Simulation summary

r2SCAN meta-GGA run on Y2Nb3Si4 (Pnma) finished: energy released on reaction with solid magnesium = 0.00 eV per Mg atom, weight gain in the first step of magnesium uptake = 0.0 %